Simulation summary

| formula | space group | method | result |
|---|---|---|---|
| NaAg2AlCl6 | Fm-3m | GGA-PBEsol | unit cell volume (Z = 4) 907.6 Å³ |
| LiAgAuTaO4 | P2/c, No. 13 | HSE06 hybrid DFT | unit cell volume 208.6 Å³; number of formula units Z 2; volume per atom 13.04 Å³ |
| NbSb2 | C2/m, No. 12 | GGA-PBE | unit cell volume 277.0 Å³; number of formula units Z 4; volume per atom 23.08 Å³ |
| Zr2CoCuSn2 | P3m1 | PET-OMat-S (machine-learned potential) | unit cell volume 113.3 Å³; number of atoms in the cell 6; volume per atom 18.89 Å³ |
| Sc2AlN | P63/mmc | GGA-PBEsol | unit cell volume (Z = 2) 126.4 Å³ |
| BaRu2O6 | Pbam, No. 55 | r2SCAN meta-GGA | unit cell volume (Z = 2) 231.0 Å³ |
| CsTiICl2 | P4/mmm, No. 123 | SevenNet-l3i5 (machine-learned potential) | unit cell volume 159.1 Å³; number of atoms in the cell 5 |
| Na2CaBr4 | C2/m | r2SCAN meta-GGA | unit cell volume 425.2 Å³; number of formula units Z 2 |
| NaHgSb | P6_3/mmc, No. 194 | PET-MAD-S 1.6+D3(BJ) (machine-learned potential) | unit cell volume (Z = 2) 171.6 Å³ |
| Rh2CuGa | Fm-3m, No. 225 | r2SCAN meta-GGA | unit cell volume 209.1 Å³; number of atoms in the cell 16 |
| Sn2S2SeTe | Pm | rVV10 | unit cell volume (6 atoms) 161.3 Å³ |
| Pd2AgAuZn | Cmcm, No. 63 | r2SCAN meta-GGA | unit cell volume (Z = 4) 309.7 Å³; volume per atom 15.48 Å³ |
| Hf2Zr2O | P-3m1, No. 164 | DFT-LDA | unit cell volume 88.28 Å³; number of atoms in the cell 5 |
| Mg2Cd5S5Se2 | R3m | GGA-PBEsol | unit cell volume (hexagonal axes, Z = 3) 831.8 Å³ |
| Rh2CoAgAl4 | R-3m | PET-OMat-S (machine-learned potential) | unit cell volume (hexagonal axes, Z = 3) 331.2 Å³ |
| Al3Sn2F17 | C2/m, No. 12 | r2SCAN meta-GGA | unit cell volume 508.2 Å³; number of atoms in the cell 44 |